{"compound": "NiSr2TeO6", "space_group": "Fm-3m", "method": "r2SCAN meta-GGA", "AFM ordering temperature (T_N) [K]": 45, "magnetic transition temperature from mean-field theory (MFT) [K]": 103, "Weiss constant θ [K]": -260, "bandwidth of spin-wave excitations [meV]": 51, "speed of the fastest magnons [km/s]": 30, "minimum magnon velocity v_min [km/s]": 8.7, "experimental value": "NiSr2TeO6 (monoclinic double perovskite, C2/m): Néel temperature = 35 K (powder); NiSr2TeO6 (phase not stated): Curie-Weiss temperature = -210 K (nanostructure, nanocrystalline sample, magnetic susceptibility)"}